First-principles data

| Compound | Space group | Case | Method | Remark | Result |
|---|---|---|---|---|---|
| YAlS3 | Pnma | - | r²SCAN shifted to the HSE06 gap | - | refractive index at long wavelengths 2.57; electronic permittivity 6.63; refractive index at 589 nm 2.71; birefringence at long wavelengths 0.042; birefringence at 589 nm 0.051; Abbe number 16 |
| MgCd4S2Se3 | Imm2 | -1.5% biaxial strain in the (001) plane | GGA-PBEsol | without LO-TO splitting | highest zone-center phonon 334 cm⁻¹ |
| ZrSn3S7Te | P3m1 | +1.6% uniaxial strain along [1-100] | rev-vdW-DF2 | - | volume 24.2 Å³ per atom |
| Pb2As3O6Br | P21/m, #11 | bromine-site chlorine, 1 of 4 replaced | r²SCAN+rVV10 | - | substitution energy -0.14 eV |